DFT results

Calculations on InAl2Sb2As (P3m1) with PBE+D4 yield a volume of the conventional unit cell of 174.0 Å³ and a number of formula units Z of 1.

With r²SCAN+rVV10, we obtain for KMgHF2 (P63/mmc) a volume of the conventional unit cell of 390.3 Å³ and a number of formula units Z of 6.

Calculations on strontium niobium molybdenum oxide (Sr2NbMoO6) (C2/m) with r²SCAN+rVV10 yield a volume of the conventional unit cell of 257.4 Å³, a number of atoms in the cell of 20 and a volume per atom of 12.87 Å³.

With DFT (PBEsol), we obtain for intermetallic Fe5InAl4 (P4/mmm) a volume of the conventional unit cell (10 atoms) of 124.3 Å³.

Calculations on body-centered cubic Na with RPBE yield a volume of the conventional unit cell (2 atoms) of 78.86 Å³.

Calculations on intermetallic AlCu (P-1) with DFT (PBE) yield a volume of the conventional unit cell of 141.4 Å³ and a number of formula units Z of 5.

Calculations on intermetallic Ta2Fe3Pt4 (C2/m) with DFT (r2SCAN) yield a volume of the conventional unit cell of 264.6 Å³, a number of atoms in the cell of 18 and a volume per atom of 14.70 Å³.

With DFT (PBE), we obtain for mercury aluminum oxide (HgAlO2) (R-3m) a volume of the conventional unit cell (hexagonal axes) of 146.1 Å³, a number of atoms in the cell of 12 and a volume per atom of 12.17 Å³.

Calculations on calcium vanadium oxide (Ca2VO3) (C2/m) with MACE-MPA-0 (machine-learned potential) yield a volume of the conventional unit cell of 152.7 Å³ and a number of formula units Z of 2.

Calculations on B4C (Cm) with r²SCANh yield a volume of the conventional unit cell of 215.4 Å³ and a number of formula units Z of 6.

Calculations on BaAu2BAs (I4mm) with optB86b-vdW yield a volume of the conventional unit cell (10 atoms) of 233.1 Å³ and a volume per atom of 23.31 Å³.

Calculations on Zn4Se3S (P-43m) with hybrid DFT (HSE06) yield a volume of the conventional unit cell of 178.6 Å³ and a number of formula units Z of 1.

Calculations on Sn2GeSiO8 (I-4) with DFT (PBEsol) yield a volume of the conventional unit cell of 242.1 Å³, a number of formula units Z of 2 and a volume per atom of 10.09 Å³.

With DFT (r2SCAN), we obtain for Co2AsP5 (C2/m) a volume of the conventional unit cell of 470.7 Å³ and a number of formula units Z of 4.

With PET-OMat-S (machine-learned potential), we obtain for orthorhombic AgCNS a volume of the conventional unit cell (16 atoms) of 348.8 Å³.

With DFT (r2SCAN), we obtain for calcium silver antimonide (CaAgSb) (Pnma) a volume of the conventional unit cell (Z = 4) of 299.6 Å³.